Simulation summary

With r²SCAN, we obtain for a monoclinic AuI$_4$KO$_{12}$(100) slab [C2] (top layer half a plane of O, then half a plane of O and I, from the bulk band edges) a surface electron affinity of 5.5 eV.

With r²SCAN, we obtain for monoclinic BLaSe$_3$ [P2$_1$/c] a La 5d electron count per atom (filled states) of 1.7, a La 4f electron count per atom (filled states) of 0.2, a lanthanum 4f band centre (filled states only, valence band top at zero) of -1.67 eV, a B 2p electron count per atom (filled states) of 2.3, a Se 4p electron count per atom (filled states) of 4.3 and a selenium 4p band centre (filled states only, valence band top at zero) of -2.66 eV.

With PBEsol+D3, we obtain for cubic OZn [F$\bar{4}$3m] (+4.5% [001] uniaxial strain) a calculated VBM–CBM gap of 0.5 eV. As measured, unstrained OZn (zinc blende, F-43m) has a band gap of 3.27 eV.

With r²SCAN, we obtain for orthorhombic Ca$_3$CoN$_3$ [Cmcm] a m*$_{DOS}$ (electrons) of 2.2 m_e, a N$_C$ (300 K) of 8.1e+19 cm^-3, a ΔE to next CB (same spin) of 0.20 eV, a hole effective mass m$_p$* of 2.6 m_e, a hole density-of-states effective mass of 5.9 m_e and a valence-band effective DOS at room temperature of 3.6e+20 cm^-3.

Calculations on tetragonal O$_5$SiSr$_3$ [I4/mcm] with r²SCAN yield a bulk modulus B$_0$ of 95 GPa.

With PET-MAD-S 1.6 (machine-learned potential), we obtain for cubic SiZn$_2$ [Fm$\bar{3}$m] ((001) plane strained biaxially by +2%, remaining dimensions unchanged) (remark: without LO-TO splitting) a highest-frequency Γ mode without LO–TO splitting of 187 cm-1.

With r2SCAN+U, we obtain for monoclinic NiO$_4$V [C2/m] (at 600 kelvin) a median velocity of phonons carrying heat along the best-conducting direction of 3.2 km/s and a κ-weighted median phonon lifetime for transport along the most conductive direction of 3.5 ps.

With r2SCAN+rVV10, we obtain for Sr$_3$SiO(001) (Pnma)/SrTiO$_3$(110) (Pm$\bar{3}$m) a work of separation W$_{sep}$ of 1.09 J m-2, a minimum atom–atom distance between film and substrate of 2.47 Å and an interface dipole barrier of -1.83 eV.

Calculations on orthorhombic BaCu$_3$In$_3$ [Pmmn] with r²SCAN yield a spectral width of the indefinite-permittivity range of 0.00 eV and an average interband ε₂ between 800 and 2500 nm of 53.

Calculations on orthorhombic CGe$_3$Pb$_4$ [Amm2] with HSE06 (remark: doubtful) yield a density of states within about 0.2 eV of the Fermi energy of 0.257 states/eV per atom.

With r²SCAN, we obtain for La2AgAu3 [Fmmm] a shortest Ag–Au distance of 2.72 Å and a shortest La–Au distance of 3.31 Å.

Calculations on eta-Mn$_3$N$_2$ with r²SCAN yield a 11 component of the elastic stiffness tensor in Voigt notation of 285 GPa, a 12 component of the elastic stiffness tensor in Voigt notation of 47.9 GPa, a 13 component of the elastic stiffness tensor in Voigt notation of 56.5 GPa, a 33 component of the elastic stiffness tensor in Voigt notation of 361 GPa, a 44 component of the elastic stiffness tensor in Voigt notation of 70.2 GPa and a 66 component of the elastic stiffness tensor in Voigt notation of 86.0 GPa.

With r²SCAN, we obtain for Zr3Cu2 [I4/mmm] a volume of 18 Å³/atom.

With r²SCAN, we obtain for Ag14AlSn [Amm2] an Ag–Ag nearest-neighbor distance of 2.86 Å, a shortest Ag–Al distance of 2.88 Å and a shortest Ag–Sn distance of 2.91 Å.

Calculations on tetragonal K$_2$Se$_6$Sn$_2$Zn [P4/ncc] with AM05 yield a calculated VBM–CBM gap of 1.6 eV. In experiments on K2Se6Sn2Zn (tetragonal), the band gap is 1.71 eV.

With r²SCAN, we obtain for Zr3TaPd12 [P4/mmm] a magnetic polarization J of 0.031 T and a spin polarization P at the Fermi energy of 29 %.

Calculations on trigonal AgCaNi$_2$Zn$_2$ [P$\bar{3}$m1] (keeping the CaAu$_2$AgZn$_2$ lattice) with r²SCAN yield a density of states within about 0.2 eV of the Fermi energy of 0.552 states/eV per atom.

With r²SCAN, we obtain for monoclinic Li$_3$Np$_2$S$_6$Ti [C2/m] a m*$_{DOS}$ (electrons) of 1.7 m_e, a N$_C$ (300 K) of 5.5e+19 cm^-3, a ΔE to next CB (same spin) of 0.19 eV, a hole effective mass m$_p$* of 3.2 m_e, a hole density-of-states effective mass of 5.5 m_e and a valence-band effective DOS at room temperature of 3.2e+20 cm^-3.

Calculations on Sc6C [P-31m] with PET-OMAD-S (machine-learned potential) yield a G$_{Hill}$ of 26.59 GPa, a VRH-averaged elastic modulus E of 67.91 GPa, a C$_{11}$ of 99.22 GPa, a C$_{12}$ of 30.85 GPa, a C$_{13}$ of 23.71 GPa and a C$_{33}$ of 101.5 GPa.

Calculations on ZrNi$_3$(10$\bar{1}$1) (P6$_3$/mmc)/Ca$_4$Sb$_2$O(001) (I4/mmm) with r2SCAN+rVV10 (remark: this method failed a lab check: work of separation) yield a work of separation W$_{sep}$ of 1.79 J m-2.

With r2SCAN+rVV10, we obtain for monoclinic BiSe$_2$ [C2/m] a D$_{calc}$ of 7.30 g cm⁻³ and a cohesive energy of 3.00 eV/atom.

Calculations on AgCdInS3 [Cm] with GW (G0W0 from r2SCAN) yield a Z$_{VBM}$ of 0.75 and a Z$_{CBM}$ of 0.80.

With PET-OMAD-S (machine-learned potential), we obtain for Sr3VPO8 [R3m] (at 10 GPa) a softest optical mode frequency at q = 0 (negative if unstable) of 48.27 cm-1.

With r²SCAN, we obtain for tetragonal NbVW$_4$ [P4/mmm] a L* of 79, a color coordinate a* of 1, a yellowness (b*) of 0.00 and a C*$_{ab}$ of 1.

With r²SCAN, we obtain for orthorhombic CuZn$_5$ [Pmma] a real dielectric function ε$_1$(633 nm) of -3.6 and an Im(ε) at 633 nm of 45.

Calculations on tetragonal H$_4$LaY [P4/nmm] with r²SCAN yield a shear modulus μ of 46 GPa and a modulus of elasticity of 114 GPa.

Calculations on rhombohedral BaO$_8$S$_2$Sr [R$\bar{3}$] with GGA-PBEsol yield a bulk modulus B$_0$ of 48 GPa.

With PBEsol on HSE06 bands+SOC, we obtain for tetragonal ordered Mg$_{0.5}$Zn$_{0.5}$O [I4$_1$/amd] (-2.25% isotropic strain within the (001) plane) an isotropic average of the electron mobility at room temperature of 184.2 cm2/V·s, a μ$_n$ (∥ strain plane, avg., 300 K) of 200.0 cm2/V·s and a 300 K electron mobility, perpendicular to the plane of strain of 152.5 cm2/V·s.

With LDA, we obtain for cubic AlNiTi$_6$ [Pm$\bar{3}$] a calculated VBM–CBM gap of 0.0 eV.

Calculations on rhombohedral BiLi$_4$Nb$_3$O$_{12}$ [R3] with r²SCAN yield a volume of 11 Å³/atom.

Calculations on tetragonal O$_6$SbScSn [P4$_2$nm] with HSE06 yield a calculated VBM–CBM gap of 3.8 eV.

Calculations on rhombohedral NPTi$_2$ [R3m] (keeping the Ti$_2$NAs lattice) with GGA-PBEsol (remark: doubtful) yield a ρ$_{ab}$ (phonon-limited, 300 K) of 24.51 micro-ohm cm, a ρ$_c$ (phonon-limited, 300 K) of 26.65 micro-ohm cm, an electron-phonon coupling strength λ of 0.115 and an electronic MFP λ$_e$ (T = 300 K) of 22.43 nm.